Simulation summary

Crystal, Symmetry, Theory, Remark, Total magnetic moment [μB per formula unit]
Sr₄Fe₄O₁₁, "Pmmm, orthorhombic", DFT-r2SCAN, the magnetic order is undecided, 7.45